Simulation summary

[r2SCAN+rVV10] InGaN2 (110) [Pmc2_1] [wurtzite (10-10)] covered by SrNb2O6 (101) [P2_1/c]: work of separation per unit area = 1.67 J/m2, smallest cross-interface atomic separation = 1.86 Å, interfacial dipole = 0.01 eV